| compound | space group | system | method | remark | result |
|---|---|---|---|---|---|
| La3Rh2Zn4 | C2/m | - | DFT (r2SCAN) | - | nearest neighbours (Zn–Zn) 2.50 Å; nearest neighbours (Rh–Zn) 2.58 Å; nearest neighbours (La–Rh) 3.03 Å |
| Ag3FeO8V2 | C2/c | calculated at 300 K | r2SCAN+U | - | lattice thermal conductivity (a) 1.1 W/(m K); lattice thermal conductivity (b) 0.95 W/(m K); lattice thermal conductivity (c) 0.79 W/(m K) |
| glassy O45.45Hf18.18Si18.18N18.18 | - | Hf on the Si site (Hf_Si) | hybrid DFT (HSE06) | this method failed its lab check in oxides; a learned potential made the glass; the carrier often lies away from the defect | standard deviation over sites of the transition level above valence band (+1/0) 0.18 eV; standard deviation over sites of the transition level above valence band (0/-1) 0.29 eV |
| Co2Se4Zn | Fd-3m | hole carriers | r2SCAN+SOC | The undoped crystal's own electrons and holes change the coefficient by 10 μV/K or more up to 10¹⁸ per cm³ at 300 K, up to 10²⁰ at 600 K and up to 10²⁰ at 900 K, and the second set's often at heavier doping and lower temperature too. Those values, of which some even have their sign reversed, hang on the gap, and on giving electrons and holes the same relaxation time. r2SCAN usually makes a gap too narrow. HSE06 gives these bands a gap of 0.91 eV | highest power factor over relaxation time (300 K) 8.7 ×10¹⁰ W/(m K² s); highest power factor over relaxation time (600 K) 21 ×10¹⁰ W/(m K² s); highest power factor over relaxation time (900 K) 31 ×10¹⁰ W/(m K² s) |
| TiAlNb2O8 | C222 | - | DFT (PBEsol) | doubtful: it relaxed to a cell whose proportions differ from the given one's by over 8% | volume 11.8 Å³/atom |
| MnGa2O4 | C2/m | (110) surface, 14.3 Å film | DFT (PBEsol) | not the ground state | surface energy 0.99 J/m2 |
| BaCaO8Tc2 | P-3m1 | - | r2SCAN shifted to the HSE06 gap | - | refractive index at long wavelengths 1.97; electronic permittivity 3.87; refractive index at 589 nm 1.44; birefringence at long wavelengths 0.170; birefringence at 589 nm 1.313; onset of direct absorption at 1 per μm 1.77 eV |
| AuAg2In | I-4m2 | (100) surface, 8.3 Å film | r2SCAN+rVV10+SOC | doubtful | density of states within about 0.2 eV of the Fermi level 0.304 states/eV per atom |
| Br6GePbTl2 | P21/c | - | r2SCAN+rVV10 | - | mean Bader basin volume (Tl) 31.2 Å³; mean Bader basin volume (Pb) 24.7 Å³; mean Bader basin volume (Ge) 17.4 Å³; mean Bader basin volume (Br) 36.8 Å³ |
| BaLi10Mg2 | Fmmm | (110) facet | DFT (r2SCAN) | - | surface energy 0.47 J/m2 |
| MoO12P2Zr2 | Pbcn | - | DFT (r2SCAN) | - | bulk over shear modulus 1.86; longitudinal sound speed 5.90 km/s; transverse sound speed 3.30 km/s; mean sound speed 3.67 km/s; Debye temperature 436 K; minimum lattice thermal conductivity 1.1 W/(m K) |
| FeHfSi2 | Immm | - | DFT (r2SCAN) | - | elastic constant (C11) 321 GPa; elastic constant (C12) 84.6 GPa; elastic constant (C13) 41.6 GPa; elastic constant (C22) 346 GPa; elastic constant (C23) 92.3 GPa; elastic constant (C33) 272 GPa |
| amorphous B52P22Al18Li8 oxide | - | - | r2SCAN with HSE06's shift | a learned potential made the glass | calculated Tauc gap 7.605 eV; refractive index at 633 nm 1.498 |
| NaCl(100)/Zn3P2(100) interface, coincidence cell 2 | - | - | r2SCAN+rVV10 with HSE06 band edges | - | valence offset (film less substrate) -3.74 eV; conduction offset (film less substrate) 1.77 eV |
| Lu3O2F5 | Pnma | - | DFT (r2SCAN) | - | volume 12.2 Å³/atom |
| Ba2Sr2Zn | I4/mmm | - | PET-OMAD-S (machine-learned potential) | - | shear modulus (Hill average) 9.31 GPa; Young's modulus (Hill average) 22.51 GPa; elastic constant C11 29.64 GPa; elastic constant C12 3.47 GPa; elastic constant C13 7.86 GPa; elastic constant C33 19.49 GPa |
| Tl2Mg2O5 | P63/mmc | (21-30) surface | DFT (r2SCAN) | - | surface energy 0.77 J/m2 |
| SSe7TiZr3 | P3m1 | biaxially strained by +0.5% in the (0001) plane | HSE06+D3 | - | volume 24.9 Å³/atom |
| AlCuSTe | Cc | (11-1) facet | DFT (r2SCAN) | - | surface energy 0.46 J/m2 |
| hexagonal GaN(10-10)/NaRhO2(0001) interface | - | - | r2SCAN+rVV10 with HSE06 band edges | - | valence offset (film less substrate) -1.90 eV; conduction offset (film less substrate) -1.95 eV |
| CuZnSe2 | Pmn21 | - | DFT (r2SCAN) | - | resistivity times mean free path along worst axis 27.2 ×10⁻¹⁶ Ω m² |
| AsSbSnZn | R3m | calculated at 300 K | r2SCAN+rVV10 | - | lattice thermal conductivity (a) 13 W/(m K); lattice thermal conductivity (b) 13 W/(m K); lattice thermal conductivity (c) 6.4 W/(m K) |
| glassy Sn14Ge23Si6Te57 (at.%) | - | - | r2SCAN+rVV10 | a learned potential made the glass | density 5.486 g/cm³; Young's modulus 24.977 GPa; mean coordination 2.916; mean bond length 2.779 Å; formation energy -0.023 eV/atom |
| Cr2Si | I4/mmm | - | DFT (r2SCAN) | - | largest atomic moment 1.39 μB; magnetisation 0.00 T; size of the spin polarisation at Fermi level 0.00 %; lead of parallel spins over the best other order -24 meV per magnetic atom |